1. BSeF (P3m1), at 300 K: r2SCAN+rVV10 lattice contribution to thermal conductivity in the isotopically pure limit 17 W m-1 K-1, lattice thermal diffusivity 8.4 mm²/s, isochoric volumetric heat capacity 1.94 MJ/(m³ K)